First-principles data

At the DFT-r2SCAN level, cubic Mg3 Sr1 [#225] shows a cell volume (16 atoms) of 453.6 Å³ and a volume per atom of 28.35 Å³.
According to MS0, tetragonal Cu2 Ga1 In1 S4 [#82] has a cell volume V of 319.3 Å³ and a number of formula units Z of 2.